DFT results

| compound | symmetry | functional | result |
|---|---|---|---|
| monoclinic Mg8PtGa2 | #12 | DFT-r2SCAN | reflectance (450 nm) 74 %; reflectance (550 nm) 73 %; reflectance (633 nm) 71 %; reflectance (650 nm) 71 % |
| tetragonal La2Pd4ZnSi3 | #115 | DFT-r2SCAN | states at the Fermi level per eV per atom of its element (La 5d) 0.74; states at the Fermi level per eV per atom of its element (La 4f) 0.079; states at the Fermi level per eV per atom of its element (Pd 4d) 0.24; states at the Fermi level per eV per atom of its element (Zn 3d) 0.010; states at the Fermi level per eV per atom of its element (Si 3p) 0.50 |